Computed values

r²SCAN+U+rVV10 predicts that CoCrI4 [Pc] has a unit cell volume of 386.2 Å³, a number of formula units Z of 2 and a volume per atom of 32.18 Å³.

DFT-r2SCAN predicts that CaYCu4Be3Al3 [C2] has a unit cell volume of 353.0 Å³, a number of formula units Z of 2 and a volume per atom of 14.71 Å³.

DFT (LDA) gives hcp Au [P63/mmc] a cell volume (2 atoms) of 33.72 Å³.

DFT-r2SCAN predicts that orthorhombic Y4PtTe [No. 62] has a unit cell volume (24 atoms) of 645.4 Å³ and a volume per atom of 26.89 Å³.

r²SCAN+rVV10 gives triclinic C8H20N6O4S2 [No. 2] a unit cell volume (Z = 1) of 352.4 Å³.

SevenNet-0 (machine-learned potential) gives monoclinic PbZn2SeTe2 [No. 8] a cell volume V of 766.2 Å³ and a number of formula units Z of 4.

DFT-r2SCAN gives hexagonal Hf3MoW2N6 [No. 189] a conventional cell volume of 129.6 Å³ and a number of formula units Z of 1.

DFT-PBE gives tetragonal Ca2RuSnO6 [No. 87] (remark: not the ground state) a cell volume V (20 atoms) of 249.6 Å³ and a volume per atom of 12.48 Å³.

vdW-DF2 predicts that PbBiO2Cl [Cmcm] has a volume of the conventional unit cell of 438.0 Å³, a number of formula units Z of 4 and a volume per atom of 21.90 Å³.

HSE12s gives monoclinic ordered Ta5Si0.5Ge0.5 [No. 12] a cell volume of 416.5 Å³ and a number of atoms in the cell of 24.

DFT-r2SCAN gives orthorhombic Sc12Co5In [No. 71] a volume of the unit cell of 702.0 Å³, a number of atoms in the cell of 36 and a volume per atom of 19.50 Å³.

PET-OMat-S (machine-learned potential) predicts that orthorhombic CaO2 [No. 33] has a cell volume V of 154.3 Å³ and a number of formula units Z of 4.

DFT-PBEsol predicts that monoclinic Y8IrZn2 [No. 12] has a unit-cell volume (Z = 2) of 561.0 Å³ and a volume per atom of 25.50 Å³.

DFT-PBE predicts that trigonal Cd3S2Se [No. 156] has a unit cell volume (6 atoms) of 162.4 Å³ and a volume per atom of 27.07 Å³.

DFT-PBE gives trigonal Pb2SnSe3 [No. 164] a conventional cell volume (Z = 1) of 175.9 Å³.

DFT-r2SCAN predicts that tetragonal MnFe [No. 123] has a conventional cell volume of 25.36 Å³ and a number of atoms in the cell of 2.

DFT-r2SCAN predicts that orthorhombic LaPdIn4 [No. 63] has a unit cell volume of 578.8 Å³, a number of formula units Z of 4 and a volume per atom of 24.12 Å³.

HSEsol predicts that orthorhombic ordered Na0.5Li0.5AlSe2 [No. 38] has a cell volume V (16 atoms) of 371.2 Å³.

SevenNet-0 (machine-learned potential) gives monoclinic Sn2GeO3 [No. 15] a volume of the unit cell of 375.3 Å³ and a number of formula units Z of 4.

DFT-r2SCAN predicts that V4Si4As3Te [P4mm] has a conventional cell volume of 179.0 Å³, a number of atoms in the cell of 12 and a volume per atom of 14.92 Å³.

r²SCAN+U gives monoclinic MnP2O7 [No. 4] a cell volume V (Z = 2) of 238.2 Å³ and a volume per atom of 11.91 Å³.

PET-OMAD-S (machine-learned potential) gives InGaAs2 [Pm] a conventional cell volume of 406.8 Å³ and a number of formula units Z of 4.

DFT-r2SCAN predicts that trigonal Ca3Y2Sb4 [No. 164] has a unit cell volume of 619.9 Å³ and a number of formula units Z of 2.

LAK gives cubic HfO2 [No. 225] a unit-cell volume (12 atoms) of 130.4 Å³ and a volume per atom of 10.87 Å³.

DFT-PBE predicts that orthorhombic ordered Ga0.25Sc0.75N [No. 74] has a conventional cell volume of 357.8 Å³ and a number of atoms in the cell of 32.

DFT-r2SCAN predicts that monoclinic SnIrTe [No. 14] has a cell volume V of 272.4 Å³ and a number of atoms in the cell of 12.

DFT-r2SCAN predicts that tetragonal Y4AlBi5 [No. 87] has a cell volume V (20 atoms) of 616.8 Å³ and a volume per atom of 30.84 Å³.

SevenNet-0 (machine-learned potential) gives monoclinic In2BAl3N6 [No. 8] a volume of the conventional unit cell of 274.8 Å³ and a number of atoms in the cell of 24.

HSE06+D3 gives SbTeBr [P3m1] a cell volume V of 99.94 Å³ and a number of atoms in the cell of 3.

vdW-DF-C09 gives monoclinic NiP2GeSe6 [No. 5] a unit-cell volume (20 atoms) of 457.3 Å³.

DFT-PBEsol gives hexagonal PtCuAl6 [No. 187] a conventional cell volume of 125.2 Å³, a number of formula units Z of 1 and a volume per atom of 15.65 Å³.

vdW-DF-cx gives KHg2Cl5 [Immm] (remark: doubtful: it relaxed to a cell whose proportions differ from the given one's by over 8%) a unit-cell volume of 399.1 Å³ and a number of atoms in the cell of 16.